Computed values

Zn2HgMg2Te5 (Imm2), neutral interstitial Hg, supercell size: 30 atoms, reference: pure elements | r2SCAN+SOC (remark: doubtful: it includes the strain energy of another functional's geometry) | defect formation enthalpy ΔH_f 1.40 eV
ordered HgS0.4Te0.6 (R3m) | PET-OMat-S (machine-learned potential) | minimum optical phonon frequency ω_min at the Γ point (imaginary modes negative) 13.73 cm^-1
Al2GaPAs2 (P3m1), (0001) biaxial strain, ε = +1.2% | PBEsol+D3 | calculated smallest direct gap 1.307 eV
AlTaTi2 (Cmcm) | r2SCAN meta-GGA | number of electrons in occupied 3d states per Ti atom 2.9 | occupied Ti 3d band center relative to the Fermi level -1.35 eV | number of electrons in occupied 5d states per Ta atom 4.2 | occupied Ta 5d band center relative to the Fermi level -1.53 eV | number of electrons in occupied 3p states per Al atom 2.6 | occupied Al 3p band center relative to the Fermi level -2.43 eV
GaAlTe3 (Cc), (100) biaxial strain, ε = -2% | HSE12s (remark: without LO-TO splitting) | highest phonon wavenumber at q = 0 (without LO–TO splitting) 352 cm^-1
In2AuAgO4 (P-6m2) | r2SCAN meta-GGA | threshold photon energy ħω_ib for interband absorption 3.08 eV | solar-weighted absorptance of an optically thick sample 81 % | luminous transmittance of a 10 nm thick film 90 % | energy width ΔE of the hyperbolic window 0.00 eV | average interband contribution to Im(ε) in the 800–2500 nm range 0.01
BeCoSi2O6 (Ibam) | r2SCAN+U shifted to the HSE06 gap | n_a(589 nm) 1.62 | refractive index along the b axis at 589 nm 1.58 | refractive index along the c axis at 589 nm 1.59
Rh3Fr2S4 (Fmmm) | r2SCAN+rVV10 | CBM effective mass 4.10 m_0
Ni20Mn3P6 (Fm-3m) | r2SCAN meta-GGA | magnetization 0.52 T | spin polarisation P(E_F) 1 %
C16H24CoN6O12 (P-1) | r2SCAN+rVV10 | number of electrons in occupied 2p states per N atom 3.3 | normalized first moment of the occupied N 2p projected density of states about the VBM -5.92 eV | number of electrons in occupied 1s states per H atom 0.6 | normalized first moment of the occupied H 1s projected density of states about the VBM -6.82 eV | number of electrons in occupied 3d states per Co atom 7.2 | normalized first moment of the occupied Co 3d projected density of states about the VBM -1.70 eV
ordered Mg0.5Zn0.5O (Cm) | DFT (PBEsol) | static k value 7.6
CH4N2Se (Pmc21) | HSE06+D3 | CBM effective mass 1.76 m_0
AlCo6Ti (P4/mmm), neutral Co-site vacancy (next to 8 Co and 4 Ti), 32-site supercell | r2SCAN meta-GGA (remark: doubtful) | density of states N(E) averaged over approximately E_F ± 0.4 eV 0.697 states/eV per atom | spin polarization around the Fermi energy -60.58 % | net spin magnetization integrated over the cell 27.85 μ_B | maximum local spin moment 1.608 μ_B
K2FeCr2O8·2H2O (P-1) | r2SCAN+U | volume 12.3 Å3/atom
BaCu4F12 (Im-3m) | r2SCAN meta-GGA | d ln μ/d ln V of the magnetic moment μ 0.18 | incompressibility K 96.4 GPa
scandium(III) sulfide (P-1), Mg substituting for Sc, 2i, frac. coords. 0.33 0.75 0.75, growth conditions minimizing the defect's E_form | r2SCAN with HSE06 band edges | formation energy for E_F in the middle of the band gap 0.28 eV